Simulation summary

TaMoPt2 [P4/mmm] / DFT (r2SCAN) / EFG asymmetry parameter η at the Ta site 0.00 / EFG asymmetry parameter η at the Mo site 0.00
Ni(NO<sub>3</sub>)<sub>2</sub> [Pa-3, No. 205] / r2SCAN+U / EFG asymmetry parameter η at the O site 0.60 / magnitude of the O quadrupole coupling constant 13.4 MHz / highest O NQR frequency 3.77 MHz
HfPt<sub>4</sub>Zn<sub>2</sub>In [P4/mmm, No. 123] / DFT (r2SCAN) / EFG asymmetry parameter η at the Hf site 0.00 / V<sub>zz</sub>(In) 3.06 ×10²¹ V/m² / EFG asymmetry parameter η at the In site 0.00
EuAu<sub>3</sub>(CN)<sub>6</sub>·3H<sub>2</sub>O [P6<sub>3</sub>/mcm, No. 193] / r2SCAN+rVV10 / EFG asymmetry parameter η at the C site 0.06 / V<sub>zz</sub>(O) -15.0 ×10²¹ V/m² / EFG asymmetry parameter η at the O site 0.70 / magnitude of the O quadrupole coupling constant 9.28 MHz / highest O NQR frequency 2.58 MHz
RbLiTiCl6 [P312] / r2SCAN+rVV10 / EFG asymmetry parameter η at the Ti site 0.00 / magnitude of the Ti quadrupole coupling constant 1.47 MHz / highest Ti NQR frequency 0.314 MHz / V<sub>zz</sub>(Cl) 8.61 ×10²¹ V/m² / EFG asymmetry parameter η at the Cl site 0.06 / magnitude of the Cl quadrupole coupling constant 17.0 MHz
quadruple perovskite TbCu₃Fe₄O₁₂ / r2SCAN+U / EFG asymmetry parameter η at the Fe site 0.00 / V<sub>zz</sub>(O) 8.31 ×10²¹ V/m² / EFG asymmetry parameter η at the O site 0.96 / magnitude of the O quadrupole coupling constant 5.14 MHz / highest O NQR frequency 1.37 MHz
Cs<sub>2</sub>BeVS<sub>4</sub> [Fddd, No. 70] / r2SCAN+rVV10 / EFG asymmetry parameter η at the V site 0.06 / magnitude of the V quadrupole coupling constant 6.90 MHz / highest V NQR frequency 1.48 MHz / V<sub>zz</sub>(S) 2.18 ×10²¹ V/m² / EFG asymmetry parameter η at the S site 0.55 / magnitude of the S quadrupole coupling constant 3.66 MHz
ErOsB<sub>2</sub> [Pnma, No. 62] / DFT (r2SCAN) / EFG asymmetry parameter η at the B site 0.96 / magnitude of the B quadrupole coupling constant 0.373 MHz / highest B NQR frequency 0.213 MHz